{"compound": "Nb2RuSi2", "space_group": "C2/m, no. 12", "method": "HSE", "calculated band gap [eV]": 0.00}